Simulation summary

AsBSi2 (I-42d, tetragonal), +0.75% equibiaxial strain in (001) / hybrid DFT (HSE06) / volume 16.3 Å³ per atom
C10H6Cl4CuF2N2 (P-1, triclinic) / hybrid DFT (HSE06) / sizes of the largest moments within atomic spheres (Cu) 0.69 μB
As2CsIrRu (I-4m2, tetragonal) / DFT (r2SCAN) / formation energy -0.58 eV per atom
Mg2MoO7Se (P2_1, monoclinic) / DFT (r2SCAN) / shear modulus 28.2 GPa / Young's modulus 71.9 GPa / Poisson ratio 0.27 / density 3.66 g/cm³ / hydrostatic bulk modulus 46.5 GPa / universal anisotropy index 1.3